Computed values

Calculations on Ge₉Sn₂Si (Cm) with GFN1-xTB (tight binding) yield a cell volume V of 605.2 Å³ and a number of formula units Z of 2.
With LDA, we obtain for AlB₂N₂P (Cm) a cell volume V of 154.4 Å³, a number of formula units Z of 2 and a volume per atom of 12.87 Å³.
With r2SCAN+rVV10, we obtain for NaSnC8 (P-3m1) a cell volume V of 277.2 Å³ and a number of atoms in the cell of 20.
Calculations on Pd₂Rb₃CsTe₄ (C2) with vdW-DF-C09 yield a cell volume V (20 atoms) of 694.1 Å³.
Calculations on MgAg2GeS4 (P-42m) with mBEEF yield a cell volume V (8 atoms) of 181.1 Å³ and a volume per atom of 22.63 Å³.
With HSE06, we obtain for Fe4Sn3 (I4/mmm) a cell volume V (Z = 2) of 252.9 Å³.
Calculations on Sn₃Se₄ (C2/m) with MACE-MPA-0 (machine-learned potential) yield a cell volume V of 409.5 Å³, a number of atoms in the cell of 14 and a volume per atom of 29.25 Å³.
With HSE06+D3, we obtain for BiSbTe₃ (R3m) a cell volume V (hexagonal axes) of 499.2 Å³ and a number of formula units Z of 3.